Simulation summary

crystal & symmetry & theory & result & experiment \\
\hline
Sr$_3$Ca$_2$Si$_2$N$_6$ & C2/c & r2SCAN & energy above the convex hull 0.0 meV per atom; cohesive energy 4.95 eV/atom; ρ 3.96 g/cm^3 & - \\
skutterudite RhAs$_3$ & - & vdW-DF2 & bulk modulus K 83 GPa & bulk modulus 130 GPa (skutterudite) \\